With r2SCAN meta-GGA, we obtain for PuBi2Na3S6 (C2/m) a b-axis electron effective mass of 5.9 m_0 and a m_e* at 2° from a of 8.8 m_0.
Calculations on NiGaS2 (P-4m2) with r2SCAN meta-GGA yield a ρλ along the worst axis of 207 ×10⁻¹⁶ Ω m² and a spin polarisation of the current of -100 %.
With AM05, we obtain for neutral Sc on the Ir site (Sc_Ir) in Sn3NiIr2Sc3 (P31m) (27-atom cell) a density of states within about 0.4 eV of the Fermi energy of 0.442 states/eV per atom.
Calculations on vanadium-site Al (Al_V) in tetragonal zircon VBiO4 (1 in 6) with DFT-LDA yield a substitution energy of 4.10 eV.
Calculations on a self-trapped hole in Sr4As2O (I4/mmm) with r²SCAN+rVV10 (remark: no self-trapped carrier was found) yield a self-trapping energy E_ST of 0.00 eV.
Calculations on PtCr2B2 (Immm) with HSEsol (remark: not the ground state; doubtful) yield a calculated electronic band gap of 0.00 eV.
Calculations on C24H30Fe4O14 (P-1) with r²SCAN with spin–orbit coupling yield an anisotropy constant K of 0.35 MJ/m³ and a MAE of 0.35 meV per magnetic atom.
Calculations on ZrCs2Se3 (Cmcm) with r2SCAN meta-GGA yield a ΔH_f of -1.64 eV atom⁻¹.
With r2SCAN meta-GGA, we obtain for Sn8RuLa4 (Pmm2) a ΔH_f of -0.66 eV atom⁻¹.
Calculations on Ti2RuCu (P4/mmm) with GGA-PBEsol yield a compression modulus of 187 GPa.
Calculations on CuLuCaTe3 (P2_1/m) with r²SCAN+rVV10 yield a n(Lu 5d) per atom summed over filled states of 2.0, a n(Lu 4f) per atom summed over filled states of 14, a mean energy of the filled lutetium 4f states measured from the valence band edge of -5.51 eV, a n(Cu 3d) per atom summed over filled states of 9.8, a mean energy of the filled copper 3d states measured from the valence band edge of -2.44 eV and a n(Te 5s) per atom summed over filled states of 1.8.
With r²SCAN+rVV10, we obtain for rock-salt InTe (100) covered by tetragonal Sn (100) a work of separation per unit area of 0.670 J/m², a closest atomic contact across the interface of 3.04 Å and a ΔΦ (Sn relative to InTe) of -0.328 eV.
Calculations on AuCe3S6 (Cmc2_1) with r2SCAN meta-GGA yield a total magnetic moment per atom of 0.00 μ_B/atom.
Calculations on Bi2CaO4 (R3m) with r²SCAN with spin–orbit coupling yield a valence-band spin-splitting energy of 10 meV, a conduction-band spin splitting of 19 meV and a spin-splitting strength α in the conduction band of 0.38 eV Å.
With r2SCAN meta-GGA, we obtain for InCuPtY (F-43m) a calculated SOC-corrected band gap of 0.00 eV.
Calculations on H in an interstitial position (H_i) in BiO4I (Pca2_1) (in equilibrium with the phases into which the crystal would decompose) with r²SCAN+rVV10 with HSE06 band edges yield an E_form at the VBM (q = +1) of -0.87 eV and an E_form at the VBM (q = -1) of 3.91 eV.